DFT results

Crystal	Symmetry	Theory	Remark	Result
Ga$_4$Pt$_3$CoY$_2$	P$\bar{4}$m2, No. 115	r²SCAN	-	net moment per formula unit 0.00 μB
SnMnBa$_2$O$_6$	Fm$\bar{3}$m, No. 225	r2SCAN+U	-	total spin moment per formula unit 0.00 μB
Cu2ZnO4	P2/c	r²SCAN	-	total spin moment 0.00 μB/formula unit
NaBC	Cmce, No. 64	r²SCAN	-	total magnetization 0.00 μB per formula unit
Ti$_3$HfPb$_4$O$_{12}$	I4mm, No. 107	HSE	-	magnetic moment per formula unit 0.00 μB
Mn$_3$CoLi$_4$O$_8$	C2/m, No. 12	r2SCAN+U	-	total magnetic moment 8.0 μB per formula unit
Ca$_3$SrBa$_3$	R3, No. 146	r²SCAN	-	net moment m per formula unit 0.00 μB
SnCsICl$_2$	P4/mbm, No. 127	HSE	-	magnetic moment 0.00 μB/formula unit
tetragonal tungsten disilicide	-	r²SCAN	-	total magnetization 0.00 μB per formula unit
Ga$_3$InSe$_6$	P3$_2$, No. 145	r2SCAN+rVV10	-	magnetic moment 0.00 μB/formula unit
Ag$_2$Ni$_5$Na$_6$O$_{10}$	Cm, No. 8	r²SCAN	another spin order may be lower	magnetic moment per formula unit 6.0 μB
FeCo$_2$Ge	P4/mmm, No. 123	r²SCAN	-	net magnetic moment 5.89 μB/formula unit